Simulation summary

compound, symmetry, system, functional, result
orthorhombic tridymite (O2Si), C2221, uniaxial [100] strain of +1%, PET-OMat-S (machine-learned potential), energy difference ΔE with respect to the unstrained lattice 0.324 meV/atom; uniaxial stress σ (positive in tension) 0.665 GPa
Pb4Se2SnTe3, R3m, (0001)-plane biaxial strain: -4.5%, DFT-HSE06, "energy difference ΔE with respect to the unstrained lattice 30.91 meV/atom; average in-plane normal stress (+ tensile, − compressive) -3.367 GPa"